Computed values

Compound & Space group & Theory & Result \\
\hline
Hf3RuC2N2 & R-3m & PET-OMat-S (machine-learned potential) & volume of the conventional unit cell (hexagonal axes) 274.5 Å³; number of atoms in the cell 24 \\
YSc2Rh & Pnma & DFT (PBEsol) & volume of the conventional unit cell 357.8 Å³; number of atoms in the cell 16 \\
Zr6In2N & Fm-3m & DFT (PBEsol) & volume of the conventional unit cell 707.7 Å³; number of formula units Z 4; volume per atom 19.66 Å³ \\
ZrNbTi2Si4 & Pmmm & PET-OMat-S (machine-learned potential) & volume of the conventional unit cell 128.0 Å³; number of formula units Z 1 \\